When Au2SeBr6 [C2/c] is calculated with r2SCAN+rVV10, the average Bader volume of Au is 27.5 Å³, the average Bader volume of Se is 16.2 Å³ and the average Bader volume of Br is 32.8 Å³.